r2SCAN+rVV10 predicts that InSbTe₄ (C2/m) has a magnetic moment of 0.00 μB/formula unit.
DFT-r2SCAN predicts that Li₄FeNbW₂O₁₂ (P1) has a magnetic moment of 0.00 μB/formula unit.
r2SCAN+U gives La4Ti2ReO12 (R-3) a net moment of 0.00 μB/formula unit.
DFT-r2SCAN predicts that Ti₄Sn₅O₁₈ (P321) has a total magnetic moment of 0.00 μB per formula unit.
r2SCAN+D4 gives Bi2TeSe6 (C2/m) a net magnetic moment of 0.00 μB per formula unit.
DFT-r2SCAN predicts that Li2CoC2O6 (Fdd2) has a net magnetic moment of 0.00 μB per formula unit.
AM05 gives CoPd3Zr2Si4 (C222) (remark: another spin order may be lower) a net magnetic moment of 0.92 μB per formula unit.
DFT-HSE06 predicts that K₂AgVS₄ (Fddd) has a total magnetic moment per formula unit of 0.00 μ_B.
r2SCAN+rVV10 gives NaTaN₂ (R3̄m) a total magnetic moment per formula unit of 0.00 μB.
rVV10 gives Mn₂GeI₆ (P3̄1m) (remark: not the ground state) a magnetic moment per formula unit of 10.00 μB.
DFT-r2SCAN gives Zn₂PN₃ (Imm2) a total magnetic moment per formula unit of 0.00 μB.
r2SCAN+rVV10 gives Sc2Te (C2/m) (remark: the magnetic order is undecided) a net magnetic moment of 0.00 μB/formula unit.
r2SCAN+rVV10 predicts that BeGe₂P₂ (I4̄m2) has a total spin moment of 0.00 μB per formula unit.
DFT-r2SCAN gives Sr₄Ag₃Mn₂O₄S₄ (Ibam) a net magnetic moment of 0.00 μB per formula unit.
DFT-r2SCAN gives LiGaTi₂O₆ (Cm) a net moment per formula unit of 0.00 μB.
DFT-PBE predicts that Sr₂Bi (I4/mmm) has a total magnetic moment per formula unit of 0.00 μ_B.